First-principles data

Cu1 Mn1 O3 (P-1) by r2SCAN+U → Cu RMS displacement per axis at 298 K 0.071 Å, Mn RMS displacement per axis at 298 K 0.056 Å, O RMS displacement per axis at 298 K 0.070 Å
Ag1 Al1 In4 Se8 (P-42m) by r2SCAN+rVV10 → Ag RMS displacement per axis at 298 K 0.192 Å, In RMS displacement per axis at 298 K 0.121 Å, Al RMS displacement per axis at 298 K 0.115 Å, Se RMS displacement per axis at 298 K 0.124 Å
olivine-type Mg2GeS4 by r2SCAN → Mg RMS displacement per axis at 298 K 0.106 Å, Ge RMS displacement per axis at 298 K 0.085 Å, S RMS displacement per axis at 298 K 0.093 Å
BaGe2 (Pnma) by r2SCAN → Ba RMS displacement per axis at 298 K 0.118 Å, Ge RMS displacement per axis at 298 K 0.123 Å
F6 Mn1 Sn1 (R-3) by r2SCAN+U → Mn RMS displacement per axis at 298 K 0.105 Å, Sn RMS displacement per axis at 298 K 0.096 Å, F RMS displacement per axis at 298 K 0.137 Å
LaSc3(BO3)4 (C2/c) by r2SCAN → La RMS displacement per axis at 298 K 0.087 Å, Sc RMS displacement per axis at 298 K 0.070 Å, B RMS displacement per axis at 298 K 0.075 Å, O RMS displacement per axis at 298 K 0.093 Å
Al3 Ga1 N4 (Cm) by r2SCAN → Ga RMS displacement per axis at 298 K 0.056 Å, Al RMS displacement per axis at 298 K 0.056 Å, N RMS displacement per axis at 298 K 0.059 Å
S3 Sc2 (R-3) by r2SCAN → Sc RMS displacement per axis at 298 K 0.088 Å, S RMS displacement per axis at 298 K 0.087 Å
C36 ScFe2 (P63/mmc) by r2SCAN → Sc RMS displacement per axis at 298 K 0.073 Å, Fe RMS displacement per axis at 298 K 0.070 Å
antifluorite Li2O by r2SCAN → Li RMS displacement per axis at 298 K 0.095 Å, O RMS displacement per axis at 298 K 0.073 Å
Ba1 Sn2 Te3 (P-3m1) by r2SCAN+rVV10 → Ba RMS displacement per axis at 298 K 0.111 Å, Sn RMS displacement per axis at 298 K 0.146 Å, Te RMS displacement per axis at 298 K 0.108 Å
Al1 I4 Na1 (Pnma) by r2SCAN+rVV10 → Na RMS displacement per axis at 298 K 0.241 Å, Al RMS displacement per axis at 298 K 0.168 Å, I RMS displacement per axis at 298 K 0.200 Å
MnSc2SnO6 (R3) by r2SCAN+U → Mn RMS displacement per axis at 298 K 0.078 Å, Sc RMS displacement per axis at 298 K 0.066 Å, Sn RMS displacement per axis at 298 K 0.059 Å, O RMS displacement per axis at 298 K 0.075 Å
Y3InS6 (Pnnm) by r2SCAN → Y RMS displacement per axis at 298 K 0.083 Å, In RMS displacement per axis at 298 K 0.095 Å, S RMS displacement per axis at 298 K 0.085 Å
CsGdCdTe3 (Cmcm) by r2SCAN+rVV10 → Cs RMS displacement per axis at 298 K 0.162 Å, Gd RMS displacement per axis at 298 K 0.116 Å, Cd RMS displacement per axis at 298 K 0.134 Å, Te RMS displacement per axis at 298 K 0.120 Å
La1 S1 Sb1 Zn1 (R-3m) by r2SCAN+rVV10 → La RMS displacement per axis at 298 K 0.098 Å, Zn RMS displacement per axis at 298 K 0.127 Å, Sb RMS displacement per axis at 298 K 0.102 Å, S RMS displacement per axis at 298 K 0.100 Å
Ni1 O3 Pd1 (R-3) by r2SCAN+U → Ni RMS displacement per axis at 298 K 0.063 Å, Pd RMS displacement per axis at 298 K 0.050 Å, O RMS displacement per axis at 298 K 0.068 Å
Mn2 O4 Se1 Sr2 (Pnma) by r2SCAN → Sr RMS displacement per axis at 298 K 0.096 Å, Mn RMS displacement per axis at 298 K 0.085 Å, O RMS displacement per axis at 298 K 0.090 Å, Se RMS displacement per axis at 298 K 0.104 Å
As2 Eu3 S8 (R-3c) by r2SCAN+rVV10 → Eu RMS displacement per axis at 298 K 0.135 Å, As RMS displacement per axis at 298 K 0.125 Å, S RMS displacement per axis at 298 K 0.142 Å
Ag2 S1 Sn1 Te2 (Cmc21) by r2SCAN+rVV10 → Ag RMS displacement per axis at 298 K 0.207 Å, Sn RMS displacement per axis at 298 K 0.129 Å, Te RMS displacement per axis at 298 K 0.157 Å, S RMS displacement per axis at 298 K 0.140 Å
Ta1 W3 (Immm) by r2SCAN → Ta RMS displacement per axis at 298 K 0.047 Å, W RMS displacement per axis at 298 K 0.047 Å
Al8 Fe4 La1 (I4/mmm) by r2SCAN → La RMS displacement per axis at 298 K 0.068 Å, Fe RMS displacement per axis at 298 K 0.066 Å, Al RMS displacement per axis at 298 K 0.078 Å
Cl4 Na2 Pd1 (P4/ncc) by r2SCAN → Na RMS displacement per axis at 298 K 0.175 Å, Pd RMS displacement per axis at 298 K 0.136 Å, Cl RMS displacement per axis at 298 K 0.158 Å
B6 Co21 Ge2 (Fm-3m) by r2SCAN → Co RMS displacement per axis at 298 K 0.067 Å, Ge RMS displacement per axis at 298 K 0.090 Å, B RMS displacement per axis at 298 K 0.072 Å